1. BaGe₂Mn₂ in I4/mmm: DFT-r2SCAN sunlight absorbed by an opaque piece 54 %, daylight through a 10 nm film 25 %, width of hyperbolic range 0.00 eV, mean interband ε2 from 800 to 2500 nm 13
2. MgO₆W₂ in Pmn2₁: r²SCAN+U and HSE06 elastic constant (C44) 121 GPa, elastic constant (C55) 58.4 GPa, elastic constant (C66) 63.1 GPa
3. LaScSi in I4/mmm: DFT-r2SCAN bulk modulus 65 GPa
4. Ga₂Ir₂LaY in P3̄m1: DFT-r2SCAN electrons per atom (filled shells, La 5d) 2.0, band centre from the Fermi level (filled shells, La 5d) -2.59 eV, electrons per atom (filled shells, La 4f) 0.2, band centre from the Fermi level (filled shells, La 4f) -1.73 eV, electrons per atom (filled shells, Y 4d) 2.0, band centre from the Fermi level (filled shells, Y 4d) -2.91 eV
5. ordered MgS₀.₂Te₀.₈ in I4̄m2: DFT-PBEsol static dielectric constant 8.0
6. BaGe₂Ni₃ in C2/m: DFT-r2SCAN resistivity times mean free path along worst axis 40.0 ×10⁻¹⁶ Ω m²
7. Ba3Pd4Sn2 in C2/m: DFT-r2SCAN shear modulus 18.1 GPa, Young's modulus 48.8 GPa, Poisson ratio 0.35, density 7.26 g/cm³, hydrostatic bulk modulus 53.2 GPa, universal anisotropy index 0.78
8. Br₂H₆MgN₂ in Pnma: r²SCAN+rVV10 hole mass (along c) 1.1 m_e, hole mass (along a) 2.0 m_e, hole mass (along b) 2.8 m_e
9. C14 Laves phase Re₂Sc: PBEsol with spin–orbit coupling resistivity rise at 300 K 0.36 % per K, resistivity at 77 K 5.8 μΩ cm, resistivity of 8nm wire along best of three axes at 300 K 47 μΩ cm, current weighted mean free path at 300 K 4.3 nm, Drude lifetime at 300 K 9.0 fs, electronic thermal conductivity by Wiedemann Franz at 300 K 19 W/(m K)
10. CuInMgSTe₂ in Cm: HISS theoretical band gap 1.07 eV
11. Ag₄Al₉La₁₁ in Cmmm: DFT-r2SCAN states at the Fermi level per eV per atom of its element (La 5d) 0.73, states at the Fermi level per eV per atom of its element (La 4f) 0.092, states at the Fermi level per eV per atom of its element (Ag 4d) 0.048, states at the Fermi level per eV per atom of its element (Al 3p) 0.33
12. As₂Cs₂Te₅ in P1̄: r²SCAN+rVV10 quadrupole coupling size (As) 79.6 MHz, highest NQR line (As) 43.3 MHz
13. Ni₂Sn₂Y in C2/m: DFT-r2SCAN states at the Fermi level 0.64 per eV per atom
14. AlNZr₃ in Cmcm: HSEsol theoretical band gap 0.00 eV
15. β-HgS, -0.5% uniaxial deformation along [001]: Stillinger-Weber (force field) energy relative to the unstrained cell 0.098 meV/atom, uniaxial stress, positive in tension -0.249 GPa
16. Mg₂O₆SbY in R3, in the Mg₂YBiO₆ lattice: DFT-PBEsol hole mass (harmonic mean over directions) 3.224 m_e